| Formula | Symmetry | Theory | Remark | Result |
|---|---|---|---|---|
| Rb2BeGeBr6 | R3 | r2SCAN+rVV10 shifted to the HSE06 gap | - | direct absorption edge (α = 1 μm⁻¹) 3.96 eV; computed absorption onset relative to the band gap 0.24 eV; direct absorption edge (α = 10 μm⁻¹) 4.16 eV; direct absorption coefficient at 589 nm 0.00 per μm; ideal solar cell efficiency for a 0.5 μm thick absorber with direct absorption only 0.0 % |
| CdSnGeAsP | P1 | HSE06 + spin-orbit coupling | - | S (undoped, highest-σ direction, 300 K) -4 uV/K; S (undoped, highest-σ direction, 600 K) -5 uV/K; S (undoped, highest-σ direction, 900 K) 5 uV/K; intrinsic S at T = 300 K along the principal axis with the second-largest σ -112 uV/K; intrinsic S at T = 600 K along the principal axis with the second-largest σ -118 uV/K; intrinsic S at T = 900 K along the principal axis with the second-largest σ -106 uV/K |
| Na5SnP3 | P21/c | DFT (r2SCAN) | - | avg. on-site spring constant k of Na 33 N/m; avg. on-site spring constant k of Sn 172 N/m; avg. on-site spring constant k of P 93 N/m |
| amorphous Si69Al17Ca14 oxynitride with 25% N | - | r2SCAN with HSE06's shift | a learned potential made the glass | computed optical band gap Eg from the Tauc plot 5.86 eV; real part of the refractive index at 633 nm 1.678 |